Computed values

Sc4ZrV23Ge24 in No. 5 by r²SCAN → net magnetic moment 0.08 μB per formula unit
Cd4TeSe2S in I-42m by HSE06+D3 → net magnetic moment 0.00 μB per formula unit
ScNi7O12 in No. 204 by r²SCAN (remark: another spin order may be lower) → net magnetic moment 6.36 μB per formula unit
Ti3RuGa2Ge3 in No. 47 by r²SCAN → net magnetic moment 0.00 μB per formula unit